First-principles data

DFT (PBE) run on Ru3NbTa2 (P4/mmm, #123) finished: cell volume V (Z = 1) = 96.69 Å³
PET-OMAD-S (machine-learned potential) run on chalcopyrite lithium indium ditelluride (I-42d, #122) finished: cell volume V (16 atoms) = 518.3 Å³
r²SCAN+U run on K2FeCl5·H2O (Pnma, #62) finished: cell volume V = 940.3 Å³, number of atoms in the cell = 44, volume per atom = 21.37 Å³
DFT-LDA run on LiTiRhSn (F-43m) finished: cell volume V (16 atoms) = 234.8 Å³
DFT (r2SCAN) run on Ti2TaC (P63/mmc) finished: cell volume V = 114.3 Å³, number of formula units Z = 2
DFT (PBEsol) run on Al4Ag5 (Immm, #71) finished: cell volume V = 290.3 Å³, number of formula units Z = 2
B3LYP run on Pd2ZrIn (Fm-3m) finished: cell volume V (Z = 4) = 296.6 Å³
DFT (r2SCAN) run on Cu2ScSi2 (I4/mmm, #139) finished: cell volume V = 144.9 Å³, number of atoms in the cell = 10